Hf<sub>2</sub>ZrPd<sub>3</sub> (space group Cmmm, #65) by r2SCAN meta-GGA => distance to the convex hull 81 meV/atom, cohesive energy of the solid 5.72 eV/atom, DOS(E<sub>F</sub>) 0.88 per eV per atom, Sommerfeld parameter γ from the bare DOS at E<sub>F</sub> 12.42 mJ/(mol K²), density ρ 11.58 g/cc, DFT+SOC formation energy -0.604 eV/atom
ThGe (space group Fm-3m) by r2SCAN meta-GGA => distance to the convex hull 0.0 meV/atom, cohesive energy of the solid 5.82 eV/atom, DOS(E<sub>F</sub>) 0.24 per eV per atom, Sommerfeld parameter γ from the bare DOS at E<sub>F</sub> 1.10 mJ/(mol K²), density ρ 8.95 g/cc, DFT+SOC formation energy -0.926 eV/atom [observed: density 9.17 g/cm³ (NaCl type, X-ray)]
Mg<sub>14</sub>ZrBi (space group P-6m2, #187) by r2SCAN meta-GGA => distance to the convex hull 75 meV/atom, cohesive energy of the solid 2.00 eV/atom, DOS(E<sub>F</sub>) 0.46 per eV per atom, Sommerfeld parameter γ from the bare DOS at E<sub>F</sub> 17.4 mJ/(mol K²), density ρ 2.90 g/cc, DFT+SOC formation energy -0.003 eV/atom
Y<sub>3</sub>Ir<sub>3</sub>Ga (space group Cmcm, #63) by r2SCAN meta-GGA => distance to the convex hull 8 meV/atom, cohesive energy of the solid 6.14 eV/atom, DOS(E<sub>F</sub>) 0.52 per eV per atom, Sommerfeld parameter γ from the bare DOS at E<sub>F</sub> 8.68 mJ/(mol K²), density ρ 10.5 g/cc, DFT+SOC formation energy -0.900 eV/atom
FeNi<sub>3</sub>Zn<sub>2</sub> (space group P4/mmm, #123) by r2SCAN meta-GGA => distance to the convex hull 23 meV/atom, cohesive energy of the solid 3.78 eV/atom, DOS(E<sub>F</sub>) 0.54 per eV per atom, Sommerfeld parameter γ from the bare DOS at E<sub>F</sub> 7.68 mJ/(mol K²), density ρ 8.73 g/cc
Hf<sub>2</sub>V<sub>3</sub>Cr (space group R-3m, #166) by r2SCAN meta-GGA => distance to the convex hull 10 meV/atom, cohesive energy of the solid 5.03 eV/atom, DOS(E<sub>F</sub>) 1.38 per eV per atom, Sommerfeld parameter γ from the bare DOS at E<sub>F</sub> 19.50 mJ/(mol K²), density ρ 9.46 g/cc, DFT+SOC formation energy 0.004 eV/atom
HfZrZn<sub>4</sub> (space group Immm, #71) by r2SCAN meta-GGA => distance to the convex hull 15 meV/atom, cohesive energy of the solid 3.31 eV/atom, DOS(E<sub>F</sub>) 0.57 per eV per atom, Sommerfeld parameter γ from the bare DOS at E<sub>F</sub> 8.10 mJ/(mol K²), density ρ 8.78 g/cc, DFT+SOC formation energy -0.316 eV/atom
Ba4InN (space group Cmcm) by r²SCAN+rVV10 => distance to the convex hull 15 meV/atom, cohesive energy of the solid 3.26 eV/atom, DOS(E<sub>F</sub>) 0.62 per eV per atom, Sommerfeld parameter γ from the bare DOS at E<sub>F</sub> 8.82 mJ/(mol K²), density ρ 4.92 g/cc